Computed values

InSb2Se4Cl [C2/m] / r²SCAN, of the electrons alone, at long wavelengths / n: 3.188 / double refraction: 0.997
chalcopyrite AgGaS2 [I-42d], on the r2SCAN structure / r²SCAN with independent particles and r²SCAN's gap (remark: at long wavelengths) / n: 2.55 / double refraction: 0.0584; vs observed: refractive index = 2.4 (chalcopyrite), size of the birefringence = 0.053 (single crystal, negative uniaxial)
CoNb2O8Ti [C2, #5] / HSE06, on the structure from r²SCAN+U, of the electrons alone, at long wavelengths / n: 2.337 / double refraction: 0.340
aluminum vanadate (AlVO4) [C2/m, #12] / r²SCANh, of the electrons alone, at long wavelengths / n: 2.098 / double refraction: 0.258
NH6AsO4 [I-42d] / HSEsol (remark: of the electrons alone, at long wavelengths) / n: 1.54 / double refraction: 0.0801; vs observed: refractive index = 1.518 (at 656.3 nm, along c)
chalcopyrite zinc silicon phosphide / RPBE (remark: of the electrons alone, at long wavelengths) / n: 3.22 / double refraction: 0.0216; vs observed: refractive index = 3.31 (at 600 nm, in the basal plane, 300 K), size of the birefringence = 0.007 (at 2066 nm, 300 K)
CsCl-type cesium iodide, cell and ions relaxed in r2SCAN+rVV10 / r²SCAN+rVV10 with independent particles and G0W0's gap, at 589 nm / n: 1.78 / double refraction: 0.000; vs observed: refractive index = 1.788 (undoped)